Y4Sc2InGaN8 (space group Cm) by GGA-PBEsol → cell volume 409.8 Å³, number of formula units Z 2
Zn2NBr (space group Pna21) by r²SCAN → cell volume (16 atoms) 288.6 Å³
ScTi₂Si₂ (space group P4/mbm) by GGA-PBEsol → cell volume (10 atoms) 158.3 Å³, volume per atom 15.83 Å³
SrCaPb₂Te₄ (space group P2/m) by r²SCAN → cell volume 282.6 Å³, number of formula units Z 1
YScZnIn (space group P4₂/mmc) by PET-MAD-S 1.6 (machine-learned potential) → cell volume (Z = 2) 181.0 Å³
CoNi₃Si₈ (space group Pm-3m) by r²SCAN → cell volume 153.2 Å³, number of formula units Z 1, volume per atom 12.77 Å³
SnGe₂SiO₈ (space group Cmmm) by GGA-PBEsol → cell volume 232.1 Å³, number of formula units Z 2
KAuBr₂ (space group R-3m) by r2SCAN+rVV10 → cell volume (hexagonal axes, 12 atoms) 503.3 Å³
CuRh3Al4 (space group Im-3m) by GGA-PBEsol → cell volume (Z = 2) 210.0 Å³
YBa₂NbO₆ (space group P4/mmm) by GGA-PBEsol → cell volume (Z = 1) 150.8 Å³, volume per atom 15.07 Å³
Li₂MgBi (space group P4/mmm) by GGA-PBE → cell volume (Z = 1) 84.96 Å³
CdMnPa2O8 (space group C2) by r²SCAN → cell volume (Z = 2) 297.1 Å³
WGeSiO₆ (space group P2) by CHGNet 0.3.0 (machine-learned potential) (remark: doubtful: it relaxed to a cell whose proportions differ from the given one's by over 8%) → cell volume (Z = 1) 158.8 Å³, volume per atom 17.64 Å³
FeIr₃ (space group C2/m) by r²SCAN → cell volume (Z = 2) 110.2 Å³
ZnF₂ (zinc difluoride) (space group Fm-3m) by LDA+U → cell volume (12 atoms) 113.6 Å³
LaCrO₄ (lanthanum chromate(V)) (space group I4₁/a) by r2SCAN+U → cell volume (24 atoms) 321.1 Å³, volume per atom 13.38 Å³
Pb₃Ge₂Te₅ (space group R-3m) by LDA → cell volume (hexagonal axes, 30 atoms) 880.5 Å³
ScFe3O6 (space group R3) by GGA-PBE → cell volume (hexagonal axes, 30 atoms) 318.0 Å³
Ag2CuAu9 (space group C2/m) by HSE → cell volume 412.0 Å³, number of formula units Z 2, volume per atom 17.17 Å³
Y5SeP4 (space group R-3m) by PET-MAD-S 1.6 (machine-learned potential) → cell volume (hexagonal axes, Z = 3) 699.2 Å³, volume per atom 23.31 Å³
LiIn₂SbN₄ (space group Pmn2₁) by r2SCAN+rVV10 → cell volume (16 atoms) 229.1 Å³, volume per atom 14.32 Å³
AlPS₄ (aluminium thiophosphate) (space group P222) by r2SCAN+rVV10 → cell volume (Z = 2) 302.6 Å³
Rb₂OsO₅ (space group I4mm) by GGA-PBE → cell volume 351.2 Å³, number of formula units Z 2, volume per atom 21.95 Å³
RuNbN₂ (space group P3m1) by GGA-PBE → cell volume (Z = 1) 50.41 Å³, volume per atom 12.60 Å³